Simulation summary

Compound, Symmetry, Method, Result
RbNaBr2, R-3m, PET-OMat-S (machine-learned potential), unit-cell volume (hexagonal axes) 417.4 Å³; number of atoms in the cell 12
triclinic AgLu3O6, "P-1, No. 2", PBEsol, unit-cell volume (Z = 1) 126.2 Å³
monoclinic Ba2AgB2O6, "C2/m, No. 12", r2SCAN, unit-cell volume 314.8 Å³; number of formula units Z 2
trigonal CrNbCN, "P3m1, No. 156", PBEsol, unit-cell volume 37.92 Å³; number of atoms in the cell 4
trigonal TiVCSn, "P3m1, No. 156", PBE, unit-cell volume 69.39 Å³; number of atoms in the cell 4
monoclinic SnTiCa2O6, "P2_1/c, No. 14", r2SCAN, unit-cell volume (20 atoms) 235.0 Å³
cubic GaCo2Zn, "Fm-3m, No. 225", AM05, unit-cell volume 180.8 Å³; number of atoms in the cell 16
rhombohedral PdHf2N, "R3m, No. 160", OFR2, "unit-cell volume (hexagonal axes, 12 atoms) 178.0 Å³; volume per atom 14.84 Å³"
tetragonal SnTaTi2, "P4_2/mmc, No. 131", r2SCAN+SOC, unit-cell volume 144.7 Å³; number of formula units Z 2
monoclinic ZrSnS3Se, "Cm, No. 8", optPBE-vdW, unit-cell volume (12 atoms) 301.6 Å³; volume per atom 25.13 Å³
ZnHgTe2, P-4m2, PBEsol, unit-cell volume 124.7 Å³; number of atoms in the cell 4
rhombohedral InZnAlO4, "R3m, No. 160", PBEsol, unit-cell volume (hexagonal axes) 234.9 Å³; number of formula units Z 3; volume per atom 11.18 Å³
tetragonal Al2RhFe, "P4/mmm, No. 123", r2SCAN, unit-cell volume (4 atoms) 51.76 Å³
orthorhombic ZnCd4Te5, "Imm2, No. 44", PBE+D3, unit-cell volume 673.7 Å³; number of formula units Z 2
Sc3ZnB4, P-6m2, r2SCAN, unit-cell volume 100.1 Å³; number of formula units Z 1
HfZrBr3Cl5, P1, optB88-vdW, unit-cell volume 291.2 Å³; number of atoms in the cell 10